Computed values

[r²SCAN] orthorhombic MnFe2 (space group Cmcm): width of hyperbolic range = 0.00 eV, mean interband ε2 from 800 to 2500 nm = 20
[r²SCAN] hexagonal Y4SnGeN2 (space group P-6m2): width of hyperbolic range = 0.00 eV, mean interband ε2 from 800 to 2500 nm = 26
[r²SCAN] hexagonal Rb2GdF6 (space group P-62m): width of hyperbolic range = 0.03 eV, mean interband ε2 from 800 to 2500 nm = 2.9
[r²SCAN] La2Cu2Zn (space group Cmmm): width of hyperbolic range = 0.00 eV, mean interband ε2 from 800 to 2500 nm = 45
[r²SCAN] tetragonal ZrNiBC (space group P4/nmm): width of hyperbolic range = 0.00 eV, mean interband ε2 from 800 to 2500 nm = 23
[r²SCAN] orthorhombic YbCu2 (space group Imma): width of hyperbolic range = 0.00 eV, mean interband ε2 from 800 to 2500 nm = 50
[r2SCAN+rVV10] monoclinic AgPd2Te4 (space group P2/m): width of hyperbolic range = 0.00 eV, mean interband ε2 from 800 to 2500 nm = 42
[r²SCAN] orthorhombic Zr3IrGa3 (space group Cmcm): width of hyperbolic range = 0.00 eV, mean interband ε2 from 800 to 2500 nm = 38
[r²SCAN] hexagonal LuCuAl (space group P-62m): width of hyperbolic range = 0.00 eV, mean interband ε2 from 800 to 2500 nm = 32
[r²SCAN] orthorhombic ordered Mg0.5Zn0.5Al2 (space group Pmmm): width of hyperbolic range = 0.00 eV, mean interband ε2 from 800 to 2500 nm = 59
[r²SCAN] tetragonal BaRuGaP (space group P4/nmm): width of hyperbolic range = 0.28 eV, mean interband ε2 from 800 to 2500 nm = 22
[r²SCAN] tetragonal Co6AlGe (space group P4/mmm): width of hyperbolic range = 0.00 eV, mean interband ε2 from 800 to 2500 nm = 32
[r²SCAN] hexagonal Y3Rh2Sn3 (space group P-62m): width of hyperbolic range = 0.00 eV, mean interband ε2 from 800 to 2500 nm = 42
[r²SCAN] hexagonal Ti5Sb3P (space group P6_3/mcm): width of hyperbolic range = 0.00 eV, mean interband ε2 from 800 to 2500 nm = 42
[r²SCAN] tetragonal CeRh2Si2 (space group I4/mmm): width of hyperbolic range = 0.00 eV, mean interband ε2 from 800 to 2500 nm = 41
[r²SCAN] CaAg6In6 (space group Immm): width of hyperbolic range = 0.00 eV, mean interband ε2 from 800 to 2500 nm = 59